AlGa7C6 in Pm by HSE (remark: doubtful: it includes the strain energy of another functional's geometry) -> energy of mixing from Al4C3 and Ga4C3 in the R-3m structure 6.079 meV/atom